Simulation summary

r2SCAN+rVV10 and r2SCAN gives ordered Mg<sub>0.25</sub>Cd<sub>0.75</sub>Te in I-42m (remark: signs depend on the cell's orientation) a d<sub>14</sub> of 5.7 pC/N and a d<sub>36</sub> of 5.7 pC/N.